Q: What does r2SCAN give for AlAu3Ti (#221)?
A: The average Ti Bader charge is 1.55 e, the average Au Bader charge is -1.14 e and the average Al Bader charge is 1.86 e.

Q: What does r2SCAN+rVV10 give for CuLa2O4 (#64)?
A: The Wulff-averaged surface energy is 1.31 J/m2, the fractional area of the dominant set of symmetry-equivalent faces on the Wulff polyhedron is 21 %, the particle flatness (Wulff model) is 1.057, the equilibrium crystal shape (ECS) elongation is 1.09 and the formation energy of a 5 nm nanoparticle is -2.775 eV atom⁻¹.